Formula, Symmetry, Method, L*, a* coordinate in CIELAB color space, b* value, C*ab
Sc6P3SeS2, "C2/m, No. 12", DFT (r2SCAN), 58, -2, -8, 8
La5BaSe6, "C2/m, No. 12", r2SCAN+rVV10, 56, -9, 32, 34
PtIrTi2, "P4/mmm, No. 123", DFT (r2SCAN), 78, 1, 0.00, 1
BaMg2In2, P4/mmm, DFT (r2SCAN), 82, 5, 12, 13
Y3Mg3PdCuAu, P-6, DFT (r2SCAN), 84, -4, 9, 10
GaCuCo2Sc4, "R-3m, No. 166", DFT (r2SCAN), 74, 1, 6, 6
Ca2Pt4Ga3Ge, P-4m2, DFT (r2SCAN), 85, -2, 9, 9
Zn3CuLa4, "P4/mmm, No. 123", DFT (r2SCAN), 82, -3, -1, 4
PtCo3Sc2, "P63/mmc, No. 194", DFT (r2SCAN), 80, 3, 1, 3
Sc4AuC3, P63/mmc, DFT (r2SCAN), 83, -3, 10, 10
Rh3LaBAs, "Cmcm, No. 63", DFT (r2SCAN), 74, 1, 2, 2
CaWB4, Pbam, DFT (r2SCAN), 73, 0.00, 1, 1
Al2InRh2NiHf3, "Amm2, No. 38", DFT (r2SCAN), 77, -1, -1, 1